{"formula": "P42/mnm ZnF2(100) on P4mm BaTiO3(110)", "xc": "r2SCAN+rVV10 with HSE06 band edges", "valence band offset Ev(ZnF2) − Ev(BaTiO3) [eV]": -2.11, "conduction band offset Ec(ZnF2) − Ec(BaTiO3) [eV]": 0.757}
{"formula": "BaLaAgS3", "sg": "Cmcm", "case": "holes", "xc": "HSE06+SOC", "thermopower S with 1e+18 carriers/cm³ at 300 K [uV/K]": 553, "thermopower S with 1e+19 carriers/cm³ at 300 K [uV/K]": 361, "thermopower S with 1e+20 carriers/cm³ at 300 K [uV/K]": 197, "thermopower S with 1e+21 carriers/cm³ at 300 K [uV/K]": 68}
{"formula": "TlCr5Se8", "sg": "C2/m", "xc": "OFR2", "formation energy [eV per atom]": -0.7}
{"formula": "CdIn2GeN4", "sg": "Pmn2_1", "xc": "an estimate of the branch point (r2SCAN)", "charge neutrality level (CNL) measured from the top of the valence band [eV]": 1.57}